Simulation summary

Calculations on NiGeP3 (Cc) with r²SCAN yield an energy above hull of 56 meV/atom, a cohesive energy of 3.95 eV/atom, a states at Fermi level of 0.31 per eV per atom, an unenhanced Sommerfeld coefficient of 3.70 mJ/(mol K²) and a density of 4.66 g/cm³. Calculations on BiAlRhO6 (bismuth aluminum rhodium oxide) (P-31c) with r²SCAN yield an isochoric heat capacity (50 K) of 19.8 J/(mol K), an isochoric heat capacity (100 K) of 57.6 J/(mol K), an isochoric heat capacity (200 K) of 126.0 J/(mol K), an isochoric heat capacity (298 K) of 166.5 J/(mol K), an isochoric heat capacity (600 K) of 207.0 J/(mol K) and an isochoric heat capacity (1000 K) of 217.8 J/(mol K). Calculations on VNi6Si (vanadium nickel silicide) (P4/mmm) with r²SCAN yield an energy above hull of 18 meV/atom, a cohesive energy of 4.97 eV/atom, a states at Fermi level of 0.57 per eV per atom, an unenhanced Sommerfeld coefficient of 10.80 mJ/(mol K²) and a density of 8.41 g/cm³. Calculations on Hf2BBi (P6_3/mmc) with r²SCAN yield an energy above hull of 0.0 meV/atom, a cohesive energy of 5.86 eV/atom, a states at Fermi level of 0.47 per eV per atom, an unenhanced Sommerfeld coefficient of 4.44 mJ/(mol K²), a density of 12.47 g/cm³ and a formation energy with spin-orbit coupling of -0.556 eV/atom. With r²SCAN, we obtain for SrRh4As3 (strontium rhodium arsenide) (P4/mmm) an energy above hull of 0.0 meV/atom, a cohesive energy of 4.78 eV/atom, a states at Fermi level of 0.36 per eV per atom, an unenhanced Sommerfeld coefficient of 6.80 mJ/(mol K²) and a density of 8.28 g/cm³. Calculations on Ti3AuN (titanium gold nitride) (Cmcm) with r²SCAN yield an energy above hull of 39 meV/atom, a cohesive energy of 5.55 eV/atom, a states at Fermi level of 0.70 per eV per atom, an unenhanced Sommerfeld coefficient of 8.25 mJ/(mol K²), a density of 8.35 g/cm³ and a formation energy with spin-orbit coupling of -1.122 eV/atom. With PET-OMAD-S (machine-learned potential), we obtain for zirconium monotelluride (ZrTe) (P4/nmm) (remark: doubtful: it relaxed to a cell whose proportions differ from the given one's by over 8%) a lowest optical phonon at the zone centre (negative if imaginary) of 66.63 cm⁻¹, a mean linear thermal expansion coefficient at 300 K of 5.544 10⁻⁶/K, a thermal expansion coefficient across the c axis at 300 K of 11.69 10⁻⁶/K, a thermal expansion coefficient along the c axis at 300 K of -6.744 10⁻⁶/K, a mean Grüneisen parameter at 300 K of 0.264 and a heat capacity at constant pressure at 300 K of 47.96 J/(mol K). With PBEsol+DMFT, we obtain for the Co-Al-Sn compound Co2AlSn2 (P-3m1) an electronic heat capacity coefficient γ of 5.005 mJ/(mol K²).